[Boltzmann equation in the hybrid HSE06] T′-phase lanthanum cuprate, temperature: 300 (remark: without scattering by spins, k-mesh untested): mean lattice thermal conductivity in HSE06 at 300 K = 7.2 W/(m K), lattice thermal conductivity in its worst direction at 300 K by the Boltzmann equation in HSE06 = 4.54 W/(m K), ratio of the best direction's lattice thermal conductivity to the worst's at 300 K by the Boltzmann equation in HSE06 = 1.88